According to r2SCAN with HSE06 band edges, a N dopant on an O site in Ba2 Ge1 O4 (space group P2₁/c) (Wyckoff position 4e at (0.23, 0.18, 0.93)) has a transition level above valence band (+3/+2) of 1.10 eV, a transition level below conduction band (+3/+2) of 4.72 eV, a transition level above valence band (0/-1) of 2.55 eV and a transition level below conduction band (0/-1) of 3.28 eV.
According to r2SCAN shifted to the HSE06 gap, Al1 Cu1 S1 Te1 (space group I2₁2₁2₁) has a theoretical onset above band gap of 0.20 eV, an onset of direct absorption at 10 per μm of 3.28 eV, a direct absorption at 589 nm of 1.5 per μm and an efficiency of an ideal solar cell 0.5 μm thick by direct absorption of 19.6 %.
According to r2SCAN, La2AuO4 (space group I4/mmm) has a volume of 15.4 Å³ per atom.
At the r2SCAN and HSE06 level, Gd1 O4 Ru1 (space group C2/c) shows an electronic permittivity of 5.87, an ionic permittivity of 13.0, a refractive index of 2.42, a birefringence of 0.419, a reflectance below the gap of 0.173 and an electronic polarisability of 10.9 Å³ per formula unit.